We ran ensemble Monte Carlo (on r2SCAN's valleys corrected by HSE06) on ordered In₀.₅Ga₀.₅P [P3m1] (bands: hse06, direction: fastest, kelvin: 300, field: 20, length: 50) and found that its mean velocity of electrons over their first 50 nm at 20 kV/cm is 1.80 10⁷ cm/s and its electron mobility along the field by Monte Carlo is 3300 cm²/(V s).